Calculated properties

When Pd4Te3Se2 (space group C2/m) is calculated with DFT-r2SCAN, the DOS at the Fermi level is 0.42 per eV per atom. When Zr2TcTl (space group #123) is calculated with DFT-r2SCAN, the DOS at the Fermi level is 0.35 per eV per atom. We ran DFT-r2SCAN on HoB6 (space group Pm-3m) and found that its DOS at the Fermi level is 0.11 per eV per atom. We ran DFT-r2SCAN on Mn2CuAu9 (space group #123) and found that its DOS at the Fermi level is 0.35 per eV per atom.